Calculated properties

formula & symmetry & system & functional & lattice thermal conductivity within one 100 nm grain (a) [W/(m K)] & lattice thermal conductivity within one 100 nm grain (b) [W/(m K)] & lattice thermal conductivity within one 100 nm grain (c) [W/(m K)] \\
\hline
hexagonal Ca$_2$V$_3$O$_8$ & P6$_3$, No. 173 & T = 300 K & r2SCAN+U & 3.0 & 3.0 & 1.9 \\
MnMo2O8 & P-1 & at 300 K & r2SCAN+U+rVV10 & 5.6 & 9.2 & 2.9 \\
ScCrS3 & R-3 & at 300 K & r²SCAN & 5.3 & 5.3 & 6.5 \\
V3WSe8 & Cm & at 300 K & r2SCAN+rVV10 & 0.91 & 16 & 8.0 \\
monoclinic Na$_2$NpPuN$_4$ & P2/m, No. 10 & T = 600 K & r²SCAN & 1.4 & 3.5 & 3.0 \\
tetragonal Ba$_2$Ca$_2$BiAsO & I4mm, No. 107 & T = 300 K & r2SCAN+rVV10 & 2.4 & 2.4 & 0.72 \\
monoclinic Ca$_2$Cu$_2$HfS$_5$ & C2/m, No. 12 & T = 300 K & r²SCAN & 0.96 & 2.3 & 0.90 \\
double perovskite La$_2$NiPtO$_6$ & - & T = 600 K & r2SCAN+U & 2.1 & 1.9 & 2.0 \\